Computed values

Within r2SCAN, LaCu13 [Fm-3c] is found to have an electric field gradient Vzz at La of 0.00 ×10²¹ V/m².

Within PBEsol+D3, CsBrCl2 [R-3m] is found to have a ΔHf of -1.4 eV/atom.